With DFT-r2SCAN, we obtain for a statistically disordered mixed crystal of TiC0.733N0.267 in #225 an average first-neighbour Ti–C interatomic distance of 2.15 angstrom and an average first-neighbour Ti–N interatomic distance of 2.16 angstrom. With DFT-r2SCAN, we obtain for a statistically disordered mixed crystal of CaLu1.5Al0.5O4 in #62 an average first-neighbour Lu–O interatomic distance of 2.22 angstrom and an average first-neighbour Al–O interatomic distance of 2.02 angstrom. Calculations on a statistically disordered mixed crystal of La0.25Y0.75NbO4 in #15 with DFT-r2SCAN yield an average first-neighbour La–O interatomic distance of 2.47 angstrom and an average first-neighbour Y–O interatomic distance of 2.37 angstrom. Calculations on a statistically disordered mixed crystal of Zn0.25Mn0.75V2O4 in #88 with r²SCAN+U yield an average first-neighbour Zn–O interatomic distance of 1.98 angstrom and an average first-neighbour Mn–O interatomic distance of 2.03 angstrom. Calculations on a statistically disordered mixed crystal of Ti2InN0.5C0.5 in #194 with DFT-r2SCAN yield an average first-neighbour Ti–N interatomic distance of 2.10 angstrom and an average first-neighbour Ti–C interatomic distance of 2.11 angstrom. With DFT-r2SCAN, we obtain for a statistically disordered mixed crystal of Ba2Mg0.75Zn0.25TeO6 in #225 an average first-neighbour Mg–O interatomic distance of 2.13 angstrom and an average first-neighbour Zn–O interatomic distance of 2.13 angstrom. Calculations on a statistically disordered mixed crystal of Co2MnGe0.75Sn0.25 in #225 with DFT-r2SCAN yield an average first-neighbour Co–Ge interatomic distance of 2.47 angstrom and an average first-neighbour Co–Sn interatomic distance of 2.55 angstrom. Calculations on a random alloy of CuAlTe0.208Se1.792 in I-42d with r²SCAN+rVV10 yield an average first-neighbour Cu–Te interatomic distance of 2.54 angstrom, an average first-neighbour Cu–Se interatomic distance of 2.41 angstrom, an average first-neighbour Al–Te interatomic distance of 2.58 angstrom and an average first-neighbour Al–Se interatomic distance of 2.40 angstrom. With DFT-r2SCAN, we obtain for a random alloy of Co0.492Au0.508 in Fm-3m a mean separation between nearest-neighbor cobalt atoms of 2.66 angstrom, an average first-neighbour Co–Au interatomic distance of 2.77 angstrom and a mean separation between nearest-neighbor gold atoms of 2.82 angstrom. Calculations on a statistically disordered mixed crystal of Hg0.867V0.133Se in #216 with r²SCAN+rVV10 yield an average first-neighbour Hg–Se interatomic distance of 2.67 angstrom and an average first-neighbour V–Se interatomic distance of 2.48 angstrom. With DFT-r2SCAN, we obtain for a statistically disordered mixed crystal of Fe0.75Y0.25Pd3 in #221 an average first-neighbour Fe–Pd interatomic distance of 2.75 angstrom and an average first-neighbour Y–Pd interatomic distance of 2.84 angstrom. With r²SCAN+rVV10, we obtain for a statistically disordered mixed crystal of CuAlTeSe in #122 an average first-neighbour Cu–Te interatomic distance of 2.55 angstrom, an average first-neighbour Cu–Se interatomic distance of 2.43 angstrom, an average first-neighbour Al–Te interatomic distance of 2.61 angstrom and an average first-neighbour Al–Se interatomic distance of 2.43 angstrom. With DFT-r2SCAN, we obtain for a random alloy of Ga0.875Mo0.125N in P63mc an average first-neighbour Ga–N interatomic distance of 1.95 angstrom and an average first-neighbour Mo–N interatomic distance of 2.10 angstrom. With r²SCAN+rVV10, we obtain for a statistically disordered mixed crystal of Sc2Te0.75Se2.25 in #70 an average first-neighbour Sc–Te interatomic distance of 2.88 angstrom and an average first-neighbour Sc–Se interatomic distance of 2.71 angstrom. Calculations on a random alloy of Y0.75La1.25O3 in Ia-3 with DFT-r2SCAN yield an average first-neighbour Y–O interatomic distance of 2.32 angstrom and an average first-neighbour La–O interatomic distance of 2.43 angstrom. With r²SCAN+rVV10, we obtain for a statistically disordered mixed crystal of InAs0.756Sb0.244 in #216 an average first-neighbour In–As interatomic distance of 2.65 angstrom and an average first-neighbour In–Sb interatomic distance of 2.79 angstrom. With DFT-r2SCAN, we obtain for a statistically disordered mixed crystal of CuIn0.25Ga0.75Se2 in #122 an average first-neighbour In–Se interatomic distance of 2.60 angstrom and an average first-neighbour Ga–Se interatomic distance of 2.44 angstrom.